Calculated properties

* YHfTaO6 (Cc, #9): r2SCAN calculated band gap 4.67 eV
* CaCl2-type PtO2, temperature: 600, doping: 21: r2SCAN conductivity mass with 10²¹ electrons per cm³ at 600 K 1.77 mₑ, complexity factor with 10²¹ electrons per cm³ at 600 K 7.2, peak power factor with electrons at 600 K for 10 fs 89.7 μW/(cm K²), peak power factor with electrons at 600 K for 10 fs along the best axis 98.8 μW/(cm K²), conductivity mass with 10²¹ holes per cm³ at 600 K 1.72 mₑ, complexity factor with 10²¹ holes per cm³ at 600 K 6.5
* Mn3SbN (P-4m2): r2SCAN formation energy -0.36 eV per atom
* Hg8Sb3O4F15 (P-1, #2): an independent-particle absorption spectrum (r²SCAN, shifted to HSE06's gap) birefringence at 589 nm 0.233, refractive index at 589 nm 1.92, calculated height of the onset of absorption above the band gap 0.15 eV
* Fr2CdNiF6 (P63/mmc, #194): r²SCAN+U density 6.97 g/cm³, energy above competing phases 7 meV/atom
* U4Ga13 (Im-3m, #229): PBE density 9.46 g/cm³, energy above competing phases 40 meV/atom, cohesive energy 3.69 eV/atom, states at Fermi level 0.85 per eV per atom
* Mn2FeB2 (P4/mbm, #127): r2SCAN largest atomic moment 2.37 μB, magnetisation 1.71 T, size of the spin polarisation at Fermi level 43 %, lead of parallel spins over the best other order 88 meV per magnetic atom
* ZrSnO4 (Pnc2, #30): r2SCAN largest coupling of a longitudinal thickness vibration 2.8 %, largest longitudinal piezoelectric strain coefficient 11.3 pC/N, largest longitudinal piezoelectric stress coefficient 0.95 C/m², largest transverse coefficient e31,f of a clamped film 1.28 C/m², largest longitudinal piezoelectric voltage coefficient 68.8 mV m/N, largest harvesting figure e31,f²/ε 9.8 GPa